When Al0.5625Ga0.4375P/In0.0625Ga0.9375P on GaP(001) is calculated with HSE06+SOC, the conduction band offset of In₀.₀₆₂₅Ga₀.₉₃₇₅P with respect to Al₀.₅₆₂₅Ga₀.₄₃₇₅P is 0.316 eV, the valence band offset of Al₀.₅₆₂₅Ga₀.₄₃₇₅P with respect to In₀.₀₆₂₅Ga₀.₉₃₇₅P is -0.366 eV, the calculated band gap E_g of Al₀.₅₆₂₅Ga₀.₄₃₇₅P is 2.211 eV and the calculated band gap E_g of In₀.₀₆₂₅Ga₀.₉₃₇₅P is 2.161 eV.
When the (001) surface of Mo₃CoB₃ in Cmcm, no. 63 (terminated by a half-occupied layer of Co over MoB) is calculated with r2SCAN, the outward relaxation of surface Co atoms relative to the slab center is -0.20 Å.
When the Al₀.₃₇₅In₀.₆₂₅As–In₀.₈₇₅Ga₀.₁₂₅As₀.₆₂₅P₀.₃₇₅ heterointerface, coherently strained to (001)-oriented AlAs₀.₄₃₇₅Sb₀.₅₆₂₅ is calculated with HSE06+SOC, the conduction band offset of In0.875Ga0.125As0.625P0.375 with respect to Al0.375In0.625As is -0.332 eV, the valence band offset of Al0.375In0.625As with respect to In0.875Ga0.125As0.625P0.375 is -0.057 eV, the calculated band gap E_g of Al0.375In0.625As is 1.104 eV and the calculated band gap E_g of In₀.₈₇₅Ga₀.₁₂₅As₀.₆₂₅P₀.₃₇₅ is 0.715 eV.
When Sc₂Zn₆Ge₃ in P6̄2m, no. 189 is calculated with r2SCAN, the Drude plasma frequency is 2.21 eV, the rms Fermi velocity ⟨v_F²⟩^(1/2) is 4.15 ×10⁵ m/s, the interconnect figure of merit ρλ is 43.6 ×10⁻¹⁶ Ω m², the minimum plasma frequency is 2.04 eV, the largest principal plasma frequency is 2.50 eV and the ρλ product along the best axis is 34.4 ×10⁻¹⁶ Ω m².
When ZrSnTe₄ in Cmc2₁, no. 36 is calculated with HSEsol, the calculated E_g (direct) is 0.68 eV, the density ρ is 6.36 g/cm³ and the E_compound − E_competing phases is 0 meV atom⁻¹.
We ran PBEsol on Ir₂Rh₂Cu in Cm, no. 8 and found that its cell volume per atom is 13.4 Å³/atom.
We ran LDA on the (001) surface of WCr in P4/nmm, no. 129 (6.0 Å thick) and found that its electron work function is 4.60 eV.
We ran r2SCAN on TaPd₄Au₃ in C2/m, no. 12 and found that its real permittivity ε′ at 633 nm is 5.3 and its optical dielectric constant (imaginary part, 633 nm) is 28.
When K₂NaZnB₅O₁₀ in C2/c, no. 15 is calculated with HSE06, the calculated E_g (direct) is 6.06 eV and the calculated band-gap energy (incl. SOC) is 6.01 eV.
When AmZnPO in R3̄m, no. 166 is calculated with r2SCAN, the real permittivity ε′ at 633 nm is 7.9 and the optical dielectric constant (imaginary part, 633 nm) is 2.1.
When Li₂AgAuAs₄ in P1, no. 1 (in the Li₂AgAuP₄ lattice) is calculated with PBEsol, the calculated min. direct gap is 0.224 eV.
We ran HSE06 on CH₅B₉Br₅Cs in P4/nmm, no. 129 and found that its calculated E_g (direct) is 4.64 eV and its calculated band-gap energy (incl. SOC) is 4.50 eV.
When a vacancy on the I sublattice (V_I) in TaOI₂ in C2/m, no. 12 (chemical potentials from equilibrium with the compound's decomposition products, position 4i, (x, y, z) = (0.13, 0, 0.07)) is calculated with r2SCAN+rVV10 with HSE06 band edges (remark: further charges may be stable), the midgap formation energy is 1.20 eV.
When CsLuGeSe3 in P21/m is calculated with HSE06, the calculated bandgap is 1.54 eV.
When krausite (KFe(SO₄)₂·H₂O) is calculated with r2SCAN+U shifted to the HSE06 gap, the direct absorption edge (α = 1 μm⁻¹) is 3.70 eV, the calculated absorption onset relative to the band gap is 0.04 eV, the direct absorption edge (α = 10 μm⁻¹) is 3.99 eV, the α_direct at λ = 589 nm is 0.00 per μm and the ideal solar conversion efficiency of a 0.5 micron thick PV cell without phonon-assisted absorption is 0.6 %.
We ran HSE06 on Tl₄Zn₃F₁₀ in I4/mmm, no. 139 and found that its calculated E_g (direct) is 4.81 eV, its calculated band-gap energy (incl. SOC) is 4.62 eV and its calculated lowest direct bandgap including spin-orbit interaction is 4.62 eV.